Simulation summary

Formula & Space group & Functional & Result \\
\hline
C$_{22}$H$_{34}$O$_{4}$ & P$\bar{1}$ & r2SCAN+rVV10 & unit cell volume (Z = 1) 455.4 Å³ \\
KAlSiO4 & I-4 & r²SCAN & cell volume 215.2 Å³; number of atoms in the cell 14; volume per atom 15.37 Å³ \\
AlAuZr & F$\bar{4}$3m & r²SCAN & unit cell volume 249.1 Å³; number of formula units Z 4; volume per atom 20.76 Å³ \\
Li2MoO3(TeO3) & P21/c & PBE+D3 & cell volume V (40 atoms) 483.6 Å³ \\